DFT results

With r²SCAN, we obtain for LaAgAs (P63/mmc) an ε1 at 633 nm of 9.8 and an imaginary part of the relative permittivity at 633 nm of 11.
With r²SCAN, we obtain for the Mg-Al compound MgAl4 (Immm) an ε1 at 633 nm of -50 and an imaginary part of the relative permittivity at 633 nm of 28.
Calculations on the Mg-Co-Ga compound MgCoGa (Pmmm) with r²SCAN yield an ε1 at 633 nm of -3.5 and an imaginary part of the relative permittivity at 633 nm of 19.
With r²SCAN, we obtain for the palladium platinum germanide Pd4Pt5Ge4 (I4/m) an ε1 at 633 nm of -1.3 and an imaginary part of the relative permittivity at 633 nm of 16.
With r²SCAN, we obtain for CPTiV (P-3m1) an ε1 at 633 nm of 1.4 and an imaginary part of the relative permittivity at 633 nm of 20.
Calculations on the Ba-Au-In compound BaAuIn2 (Cmcm) with r²SCAN yield an ε1 at 633 nm of 0.18 and an imaginary part of the relative permittivity at 633 nm of 19.
Calculations on the Ba-Ru-In-Ga compound BaRuInGa2 (P4/mmm) with r²SCAN yield an ε1 at 633 nm of 15 and an imaginary part of the relative permittivity at 633 nm of 16.
Calculations on the lanthanum silver aluminum silicide La3AgAl3Si2 (P-62m) with r²SCAN yield an ε1 at 633 nm of 2.8 and an imaginary part of the relative permittivity at 633 nm of 28.
Calculations on the La-Ga compound La4Ga3 (R-3) with r²SCAN yield an ε1 at 633 nm of -4.6 and an imaginary part of the relative permittivity at 633 nm of 24.
Calculations on the Ba-Pd-Zn compound Ba3Pd3Zn2 (Cmcm) with r²SCAN yield an ε1 at 633 nm of -3.0 and an imaginary part of the relative permittivity at 633 nm of 13.
Calculations on PdAg3 (Pm-3m) with r²SCAN yield an ε1 at 633 nm of -10 and an imaginary part of the relative permittivity at 633 nm of 11.
With r²SCAN, we obtain for the Sr-Ag-Au compound Sr4AgAu3 (Pmm2) an ε1 at 633 nm of -5.4 and an imaginary part of the relative permittivity at 633 nm of 7.7.
With r2SCAN+rVV10, we obtain for the lanthanum zirconium phosphide La4ZrP5 (I4) an ε1 at 633 nm of 9.1 and an imaginary part of the relative permittivity at 633 nm of 9.9.
With r²SCAN, we obtain for the Au-Be compound AuBe (P213) an ε1 at 633 nm of -13 and an imaginary part of the relative permittivity at 633 nm of 17.
Calculations on the Ca-Mg-Zn compound CaMg2Zn10 (Fmmm) with r²SCAN yield an ε1 at 633 nm of -26 and an imaginary part of the relative permittivity at 633 nm of 26.
With r2SCAN+rVV10, we obtain for the Y-Sn-Bi compound Y3Sn5Bi2 (Cmmm) an ε1 at 633 nm of -9.1 and an imaginary part of the relative permittivity at 633 nm of 24.
With r²SCAN, we obtain for the Mg-Au compound MgAu2 (Cmcm) an ε1 at 633 nm of -19 and an imaginary part of the relative permittivity at 633 nm of 7.9.
Calculations on the potassium nickel bromide K2NiBr6 (Fm-3m) with r2SCAN+U+rVV10 yield an ε1 at 633 nm of 2.5 and an imaginary part of the relative permittivity at 633 nm of 0.64.
With r²SCAN, we obtain for the sodium ruthenium phosphide NaRu2P2 (I4/mmm) an ε1 at 633 nm of 5.9 and an imaginary part of the relative permittivity at 633 nm of 12.
Calculations on the La-Ru-Ag compound La5RuAg2 (Pbam) with r²SCAN yield an ε1 at 633 nm of -4.7 and an imaginary part of the relative permittivity at 633 nm of 19.
Calculations on the protactinium nickel silicide Pa2NiSi3 (Pmm2) with r²SCAN yield an ε1 at 633 nm of 2.7 and an imaginary part of the relative permittivity at 633 nm of 22.
Calculations on the lanthanum nickel germanide LaNi3Ge2 (P63/mmc) with r²SCAN yield an ε1 at 633 nm of -0.81 and an imaginary part of the relative permittivity at 633 nm of 15.
With r²SCAN, we obtain for ScTaFeRu (P4mm) an ε1 at 633 nm of 9.5 and an imaginary part of the relative permittivity at 633 nm of 23.
With r²SCAN, we obtain for the Ca-Y-Ga compound CaYGa (Pnma) an ε1 at 633 nm of -1.2 and an imaginary part of the relative permittivity at 633 nm of 20.
Calculations on the Hf-Mn-Pt compound HfMnPt2 (P4/mmm) with r²SCAN yield an ε1 at 633 nm of 4.3 and an imaginary part of the relative permittivity at 633 nm of 24.
Calculations on the Co-Zn-Ga compound CoZnGa4 (Ibam) with r²SCAN yield an ε1 at 633 nm of 0.14 and an imaginary part of the relative permittivity at 633 nm of 26.
With r²SCAN, we obtain for the Y-Al compound Y2Al3 (Cmce) an ε1 at 633 nm of -2.3 and an imaginary part of the relative permittivity at 633 nm of 18.
Calculations on the Sc-Au-Zn compound ScAuZn2 (F-43m) with r²SCAN yield an ε1 at 633 nm of -8.0 and an imaginary part of the relative permittivity at 633 nm of 12.
Calculations on the Zr-Co-Ni compound ZrCoNi2 (P4/mmm) with r²SCAN yield an ε1 at 633 nm of 22 and an imaginary part of the relative permittivity at 633 nm of 50.
With r²SCAN, we obtain for the Sc-Pd-In compound ScPd2In2 (R-3m) an ε1 at 633 nm of -3.2 and an imaginary part of the relative permittivity at 633 nm of 19.
Calculations on Ir (R-3m) with r²SCAN yield an ε1 at 633 nm of -18 and an imaginary part of the relative permittivity at 633 nm of 37.
Calculations on the europium palladium boride EuPd3B (Pm-3m) with r²SCAN yield an ε1 at 633 nm of 7.4 and an imaginary part of the relative permittivity at 633 nm of 17.